DFT results

formula, space group, case, theory, remark, result
yttrium phosphide (YP7), "P21/c, no. 14", -, r²SCAN shifted to the HSE06 gap, -, "computed optical absorption onset relative to Eg 0.36 eV; E_onset (direct absorption, α = 10/μm) 1.95 eV; optical absorption coefficient for vertical transitions at a wavelength of 589 nm 11 per μm; limiting efficiency of a 0.5-micrometre-thick solar cell based on the direct absorption spectrum 22.9 %"
barium magnesium niobium oxide (Ba3MgNb2O9), "P-3m1, no. 164", "(0001) surface plane, terminated by half a plane of Mg over BaO3", r2SCAN, -, empty surface state depth below EC 0.22 eV; mean of the two principal surface stresses (tension positive) -1.5 N/m
intermetallic Nb2TaRh, "P4/mmm, no. 123", -, PBEsol, -, E_f -0.22 eV/atom
In5GaP6, C222, "neutral P vacancy (next to 1 Ga and 3 In), 24-atom cell", TPSS, doubtful, total spin moment per cell 0.333 μB; maximum spin magnetic moment on a single atom 0.051 μB
GaAlAsSb, P3m1, -, LDA, -, E_f -0.20 eV/atom
C10H9CuN2O8, "P-1, no. 2", -, r²SCAN+rVV10, -, E_above_hull 172 meV per atom; cohesive energy (E_coh) 5.08 eV/atom; density 2.14 g/cm³
Y6AsP5, "C2/m, no. 12", -, HSE06, -, computed band gap 0.00 eV
cerium ruthenium gold silicide (Ce3Ru2Au2Si4), "Immm, no. 71", -, r2SCAN, -, 5d orbital population per Au atom (occupied states) 9.5; centre of gravity of the occupied Au 5d states with respect to the Fermi energy -5.53 eV; 3p orbital population per Si atom (occupied states) 2.9; centre of gravity of the occupied Si 3p states with respect to the Fermi energy -3.18 eV